compound & space group & case & method & frequency at 50% cumulative lattice thermal conductivity for 100 nm grains [1/cm] & frequency at 90% cumulative lattice thermal conductivity for 100 nm grains [1/cm] \\
\hline
Cs2SrPuO6 & Fm-3m & at 300 K & DFT (r2SCAN) & 55 & 424 \\
matlockite-type BaBrF & P4/nmm, no. 129 & at 600 K & r2SCAN+rVV10 & 57 & 108 \\